With SevenNet-0 (machine-learned potential), we obtain for the La-Ag-Al compound LaAgAl3 (I4mm) a volume of the conventional unit cell of 212.9 Å³ and a number of formula units Z of 2.